Calculations on tetragonal TaRu5Ga4 intermetallic in P4/mmm with DFT-r2SCAN yield a density of states at the Fermi level of 0.55 per eV per atom.
With DFT-r2SCAN, we obtain for orthorhombic Y3Zn8Ga3 intermetallic in Immm a density of states at the Fermi level of 0.35 per eV per atom.